Calculated properties

Within r2SCAN+rVV10 with HSE06 band edges, V_Te in cubic ordered ZnTe₀.₇₅Se₀.₂₅ (P-43m, #215) (in the growth that favours it most) is found to have a formation energy with Fermi level at valence band top (charge +2) of 0.62 eV, a formation energy with Fermi level at valence band top (charge +1) of 2.00 eV, a formation energy with Fermi level at valence band top (charge 0) of 2.42 eV, a formation energy with Fermi level at valence band top (charge -1) of 4.19 eV, a formation energy with Fermi level at valence band top (charge -2) of 5.47 eV and a formation energy with Fermi level at valence band top (charge -3) of 8.22 eV.
Within BEEF-vdW, orthorhombic Zn₃SSe₂ (Immm, #71) is found to have a density of states within about 0.2 eV of the Fermi level of 0.263 states/eV per atom.
Within r2SCAN+rVV10, aluminum(100) on ferroelectric orthorhombic zirconia(100) (remark: this method failed a lab check: work of separation) is found to have a work of separation of 1.16 J/m².
Lu2CH2 (P-3m1) was studied in r2SCAN, where its mean Bader charge (Lu) equals 1.82 e, its mean Bader charge (C) equals -2.21 e and its mean Bader charge (H) equals -0.72 e.
P-type carriers in orthorhombic NbRhSi (Pnma, #62) was studied in r2SCAN + SOC (remark: The undoped crystal's own electrons and holes change the coefficient by 10 μV/K or more up to 10²¹ per cm³ at 300 K, up to 10²¹ at 600 K and up to 10²¹ at 900 K, and the second set's often at heavier doping and lower temperature too. Those values hang on the overlap, and on giving electrons and holes the same relaxation time. HSE06 gives these bands no gap), where its highest power factor over relaxation time (300 K) equals 0.85 ×10¹⁰ W/(m K² s), its highest power factor over relaxation time (600 K) equals 1.6 ×10¹⁰ W/(m K² s) and its highest power factor over relaxation time (900 K) equals 2.3 ×10¹⁰ W/(m K² s).
A (114) slab of tetragonal La₄ZnGa₃ (I4/mmm, #139) (La₄ZnGa₃-terminated, with La₄ZnGa₃ beneath) was studied in r2SCAN, where its surface energy equals 0.93 J/m2.
trigonal SrGaGe (P3m1, #156) was studied in r2SCAN, where its field gradient Vzz (Sr) equals 1.74 ×10²¹ V/m², its field gradient's asymmetry (Sr) equals 0.00, its quadrupole coupling size (Sr) equals 12.8 MHz, its highest NQR line (Sr) equals 2.14 MHz, its field gradient Vzz (Ga) equals 0.21 ×10²¹ V/m² and its field gradient's asymmetry (Ga) equals 0.00.
Within r2SCAN, a (21-1) slab of triclinic Mg₆Ni (P-1, #2) (no spin) is found to have a work function of 3.82 eV.
TaNbMo8 (P-1) was studied in BEEF-vdW, where its volume equals 16.3 Å³/atom.
C7H7ClN2S (P-1) was studied in r2SCAN+rVV10 shifted to the HSE06 gap, where its refractive index at 589 nm (at 47° from b) equals 1.66, its refractive index at 589 nm (at 43° from b) equals 1.92 and its refractive index at 589 nm (at 36° from c) equals 2.06.
tetragonal LaInOSe₂ (P4/nmm, #129) was studied in r2SCAN + SOC (remark: The undoped crystal's own electrons and holes change the coefficient by 10 μV/K or more up to 10¹⁸ per cm³ at 900 K, and the second set's often at heavier doping and lower temperature too. Those values hang on the gap, and on giving electrons and holes the same relaxation time. r2SCAN usually makes a gap too narrow. HSE06 gives these bands a gap of 1.59 eV), where its undoped conductivity over relaxation time (600 K) equals 0.00016 ×10¹⁸ per Ω m s and its undoped conductivity over relaxation time (900 K) equals 0.0087 ×10¹⁸ per Ω m s.
tetragonal Ta₆MoCr (I4/mmm, #139) was studied in r2SCAN, where its interband ε2 (3 eV) equals 19 and its interband ε2 (5 eV) equals 15.